DFT results

MgZnSe₂ (Pmc2₁) | r²SCAN+rVV10 | volume 24.2 Å³/atom
AgInTe1.25Se0.75 (I-42d), random alloy | r²SCAN+rVV10 | volume 31.1 Å³/atom
GaAlN₂ (P3m1) | GGA-PBEsol | volume 10.9 Å³/atom
TlScSe₂ (R3̄m) | r²SCAN+rVV10 | volume 25.7 Å³/atom